## Mo2CH (I4_1/amd)
PBEsol results
volume of the unit cell (Z = 4): 151.4 Å³

## HfNiSi2 (P4/mmm)
PBE results
volume of the unit cell (4 atoms): 57.41 Å³

## NaSb (Pnma)
r2SCAN results
volume of the unit cell: 233.4 Å³
number of atoms in the cell: 8

## NaAuBr2 (Pmmn)
HSE06 results
volume of the unit cell (8 atoms): 254.1 Å³
volume per atom: 31.76 Å³

## In4Ga2P3SbAs2 (Cm)
PBEsol results
volume of the unit cell: 618.8 Å³
number of atoms in the cell: 24
volume per atom: 25.78 Å³

## YOBr (R-3m)
rev-vdW-DF2 results
volume of the unit cell (hexagonal axes, 18 atoms): 375.3 Å³
volume per atom: 20.85 Å³

## PrVO3 (Pm-3m)
PBEsol results
volume of the unit cell (5 atoms): 55.06 Å³
volume per atom: 11.01 Å³

## HfTiSe2Te2 (P-3m1)
rev-vdW-DF2 results
volume of the unit cell: 156.9 Å³
number of formula units Z: 1
volume per atom: 26.14 Å³

## CaLaPd2As2 (P-3m1)
PBEsol results
volume of the unit cell: 127.1 Å³
number of atoms in the cell: 6
volume per atom: 21.19 Å³

## Hf3ZrAl12 (Amm2)
r2SCAN results
volume of the unit cell: 541.2 Å³
number of formula units Z: 2
volume per atom: 16.91 Å³

## SrZnSn2 (Cmcm)
PET-MAD-S 1.6 (machine-learned potential) results
volume of the unit cell: 438.6 Å³
number of atoms in the cell: 16

## TaSbS5 (Amm2)
PBEsol results
volume of the unit cell (Z = 2): 369.6 Å³

## Gd4Sc5Ag5Ge8 (Immm)
PBE+U results
volume of the unit cell: 922.2 Å³
number of atoms in the cell: 44
volume per atom: 20.96 Å³

## BaNiTiO4 (I4/mmm)
r2SCAN+U results
volume of the unit cell (140 atoms): 1676 Å³

## Li5SbSe (I41md)
r2SCAN results
volume of the unit cell: 505.1 Å³
number of formula units Z: 4

## CSi9 (R3m)
PBEsol results
volume of the unit cell (hexagonal axes, 30 atoms): 542.8 Å³

## Al3InAsSb3 (Cm)
OFR2 results
volume of the unit cell (16 atoms): 456.9 Å³
volume per atom: 28.56 Å³

## PtCuO2 (R-3m)
SevenNet-0 (machine-learned potential) results
volume of the unit cell (hexagonal axes): 132.3 Å³
number of atoms in the cell: 12

## UGeS (P4/nmm)
MACE-MPA-0 (machine-learned potential) results
volume of the unit cell: 117.6 Å³
number of formula units Z: 2

## Ca4H5(NH)(NH2) (Cm)
r2SCAN results
volume of the unit cell: 331.0 Å³
number of formula units Z: 2

## MnIr2Ga4 (R-3m)
MACE-MPA-0 (machine-learned potential) results
volume of the unit cell (hexagonal axes, Z = 3): 323.3 Å³
volume per atom: 15.39 Å³

## Ti2Si3C3Sn2 (R3m)
rev-vdW-DF2 results
volume of the unit cell (hexagonal axes): 461.1 Å³
number of atoms in the cell: 30

## Ba4PtHg3 (P4/mmm)
r2SCAN+rVV10 results
volume of the unit cell: 261.5 Å³
number of formula units Z: 1
volume per atom: 32.69 Å³

## LaFeO3 (R-3c)
MACE-MPA-0 (machine-learned potential) results
volume of the unit cell (hexagonal axes, Z = 6): 376.5 Å³

## Au3F8 (P2_1/c)
r2SCAN+rVV10 results
volume of the unit cell: 308.0 Å³
number of atoms in the cell: 22

## UIr2Si2 (I4/mmm)
r2SCAN results
volume of the unit cell (10 atoms): 165.3 Å³

## InGaZnO4 (R3m)
BLYP results
volume of the unit cell (hexagonal axes, 21 atoms): 267.0 Å³
volume per atom: 12.72 Å³

## In2Se5S (P1)
r2SCAN+D3(BJ) results
volume of the unit cell: 224.3 Å³
number of atoms in the cell: 8

## Sn2Nb2O7 (Cc)
r2SCAN+rVV10 results
volume of the unit cell: 612.9 Å³
number of atoms in the cell: 44
volume per atom: 13.93 Å³

## HfZr2N3 (P2/m)
PBE results
volume of the unit cell: 143.9 Å³
number of atoms in the cell: 12

## L12 NbCo3
PBEsol results
volume of the unit cell (Z = 1): 46.01 Å³

## CsAuF2 (R-3m)
SevenNet-0 (machine-learned potential) results
volume of the unit cell (hexagonal axes): 250.8 Å³
number of formula units Z: 3
volume per atom: 20.90 Å³